| crystal | space group | functional | result |
|---|---|---|---|
| Cl$_5$Li$_3$Mn | P2/m | r2SCAN+U | unit cell volume 363.8 Å³; number of atoms in the cell 18 |
| Fe$_3$IrN | Pm$\bar{3}$m | GGA-PBEsol | unit cell volume 53.45 Å³; number of atoms in the cell 5; volume per atom 10.69 Å³ |
| CaF2 | Pnma | PET-MAD-S 1.6+D3(BJ) (machine-learned potential) | cell volume 145.8 Å³; number of atoms in the cell 12 |
| CoOF | Pmn21 | r2SCANh | volume of the conventional unit cell 61.98 Å³; number of formula units Z 2 |
| FFe$_3$NiO$_5$ | P2$_1$/c | r2SCAN+U | cell volume V (Z = 4) 409.6 Å³ |
| NaCl-type AsSc | - | GGA-PBEsol | unit-cell volume (Z = 4) 158.4 Å³ |
| Ca$_3$Ge$_5$Y$_2$ | Cmcm | r²SCAN | cell volume V (40 atoms) 948.8 Å³; volume per atom 23.72 Å³ |
| As$_2$CaLaPd$_2$ | P$\bar{3}$m1 | r²SCAN | cell volume (6 atoms) 131.3 Å³ |